{"compound": "Hf3Se4Te2", "space_group": "C2/m", "system": "-4.5% biaxial strain in the (100) plane, other dimensions held", "method": "r2SCAN+D3(BJ)", "lowest ω_opt(Γ) (< 0 if imaginary) [cm^-1]": 59.00}